Computed values

According to DFT (LDA), CdZn5Se6 (space group P3m1) has a volume of the unit cell of 269.3 Å³, a number of formula units Z of 1 and a volume per atom of 22.44 Å³.
At the HSE12s level, K4H4TeSSe2 (space group Cm) shows a unit cell volume of 652.1 Å³, a number of formula units Z of 2 and a volume per atom of 27.17 Å³.
According to DFT-PBE, SnSi7 (space group P-43m) has a unit cell volume of 176.7 Å³ and a number of formula units Z of 1.
According to PET-OMAD-S (machine-learned potential), Pb4ZnS5 (space group I4) has a unit cell volume of 479.4 Å³ and a number of atoms in the cell of 20.
At the PBE+D3 level, LiOH (anhydrous lithium hydroxide) (space group P4/nmm) shows a volume of the unit cell of 50.52 Å³ and a number of formula units Z of 2.
According to DFT (r2SCAN), LaMgAu4Zn2 (space group R-3m) has a cell volume (hexagonal axes) of 468.7 Å³ and a number of atoms in the cell of 24.
At the DFT-PBEsol level, AlIn3Ga2As6 (space group P1) shows a unit cell volume (Z = 1) of 304.7 Å³.
According to DFT-PBEsol, Hf3Si3N8 (space group R-3m) has a volume of the unit cell (hexagonal axes, 42 atoms) of 448.0 Å³ and a volume per atom of 10.67 Å³.
According to r2SCAN+rVV10, ReF4 (rhenium(IV) fluoride) (space group P2/c) has a unit-cell volume (Z = 2) of 136.7 Å³.
At the DFT (r2SCAN) level, ZrCuSi (space group Pnma) shows a unit-cell volume of 185.2 Å³ and a number of formula units Z of 4.
At the HISS level, CuSc2ZrO (space group P4/mmm) shows a unit cell volume of 81.64 Å³ and a number of formula units Z of 1.
According to DFT-PBEsol, LiMg2Ni2Sb2 (space group R3m) has a unit cell volume (hexagonal axes) of 343.8 Å³, a number of formula units Z of 3 and a volume per atom of 16.37 Å³.